amorphous Si0.63La0.37O0.558N0.838 was studied in r2SCAN+rVV10 (remark: a learned potential made the glass), where its Cahill-Pohl minimum thermal conductivity at 300 K equals 1.0 W/(m K), its Cahill-Pohl minimum thermal conductivity at high temperature equals 1.2 W/(m K), its longitudinal speed of sound equals 5.99 km/s and its transverse speed of sound equals 3.23 km/s.